RuSe4 [C2/m] / rev-vdW-DF2 / volume 21.2 Å³ per atom
CaSb3O4Br3 [I4mm] / r²SCAN+rVV10 / volume 19.1 Å³ per atom
magnesium gallium fluoride MgGaF5 [C2/c, #15], (100) plane strained biaxially by -3.6% / r2SCAN / volume 10.9 Å³ per atom
thorium carbide Th2C [R-3m, #166] / r2SCAN / volume 24.9 Å³ per atom